Calculated properties

Within PBE, In3Al2As2Sb3 (R3m) is found to have a unit cell volume (hexagonal axes) of 931.6 Å³, a number of formula units Z of 3 and a volume per atom of 31.05 Å³. NaCaSb (P63/mmc) was studied in r2SCAN+rVV10, where its unit cell volume equals 167.3 Å³ and its number of formula units Z equals 2. CdHgZn<sub>2</sub>Se<sub>4</sub> (P-42m, tetragonal) was studied in PBEsol+D3(BJ), where its unit cell volume (8 atoms) equals 195.9 Å³ and its volume per atom equals 24.48 Å³. MgCu<sub>2</sub>SnTe<sub>4</sub> (I-42m, tetragonal) was studied in PBEsol, where its volume of the unit cell (Z = 2) equals 469.8 Å³. ordered Ta<sub>0.5</sub>Nb<sub>0.5</sub>P (P1, triclinic) was studied in PBEsol, where its conventional cell volume (12 atoms) equals 186.0 Å³. PbLa2ZrO6 (R32) was studied in MACE-MPA-0 (machine-learned potential), where its conventional cell volume (hexagonal axes) equals 520.5 Å³, its number of atoms in the cell equals 30 and its volume per atom equals 17.35 Å³. ScKTe<sub>2</sub> (R3m, rhombohedral) was studied in PBEsol, where its volume of the conventional unit cell (hexagonal axes) equals 415.1 Å³, its number of atoms in the cell equals 12 and its volume per atom equals 34.59 Å³. Cd<sub>2</sub>Zn<sub>2</sub>PSe<sub>2</sub>I (Pc, monoclinic) was studied in r2SCAN+rVV10, where its conventional cell volume equals 426.1 Å³ and its number of atoms in the cell equals 16. Mg<sub>2</sub>SnO<sub>2</sub>Se<sub>2</sub> (Cm, monoclinic) was studied in LDA, where its cell volume V (28 atoms) equals 570.0 Å³. MgPdCm2O6 (P21/c) was studied in r²SCAN, where its unit cell volume (20 atoms) equals 239.6 Å³. half-Heusler ScPdBi was studied in r2SCAN+rVV10, where its volume of the unit cell (12 atoms) equals 267.4 Å³. Within PBE, SrAl<sub>2</sub>HfO<sub>6</sub> (P4/mmm, tetragonal) is found to have a unit cell volume (Z = 1) of 102.2 Å³. Within PET-OMat-S (machine-learned potential), Ba<sub>2</sub>HfSe<sub>4</sub> (P2<sub>1</sub>/m, monoclinic) is found to have a volume of the unit cell of 486.4 Å³ and a number of formula units Z of 2. BaSrCdAs<sub>2</sub> (Cmc2<sub>1</sub>, orthorhombic) was studied in r²SCAN, where its conventional cell volume (Z = 4) equals 612.7 Å³. Within r2SCAN+D4, Ag2PtCl6 (P-31m) is found to have a unit cell volume of 197.7 Å³ and a number of atoms in the cell of 9. Within rMS-RPBEl, ordered Si<sub>0.125</sub>Ge<sub>0.875</sub> (P-4m2, tetragonal) is found to have a unit cell volume of 182.0 Å³, a number of atoms in the cell of 8 and a volume per atom of 22.75 Å³. Within r2SCAN+D3(BJ), CsRbAuCl (R3m, rhombohedral) is found to have a cell volume V (hexagonal axes) of 490.7 Å³ and a number of formula units Z of 3. Within PBEsol, Tl<sub>6</sub>MoO<sub>12</sub> (R-3, rhombohedral) is found to have a unit cell volume (hexagonal axes) of 772.8 Å³ and a number of atoms in the cell of 57. TiRhPtIn (I-4m2, tetragonal) was studied in PET-OMat-S (machine-learned potential), where its volume of the conventional unit cell equals 129.9 Å³ and its number of atoms in the cell equals 8. LiF (Fm-3m) was studied in r²SCAN, where its volume of the unit cell (8 atoms) equals 63.52 Å³. La<sub>2</sub>Pt<sub>3</sub>Ga<sub>6</sub> (P-62m, hexagonal) was studied in r²SCAN, where its volume of the conventional unit cell equals 220.7 Å³, its number of formula units Z equals 1 and its volume per atom equals 20.06 Å³. Mn<sub>2</sub>CrTiS<sub>6</sub> (C2, monoclinic) was studied in r²SCAN, where its volume of the unit cell equals 368.4 Å³ and its number of formula units Z equals 2. In<sub>3</sub>Al<sub>5</sub> (P2/m, monoclinic) was studied in PBEsol (remark: doubtful: the cells may differ in a second way, such as a distortion that only some of them made, so their differences needn't come from the stated change), where its unit cell volume equals 159.5 Å³ and its number of formula units Z equals 1. Within PET-OMat-S (machine-learned potential), AuCuSb<sub>2</sub> (P-3m1, trigonal) is found to have a unit-cell volume of 88.29 Å³, a number of formula units Z of 1 and a volume per atom of 22.07 Å³.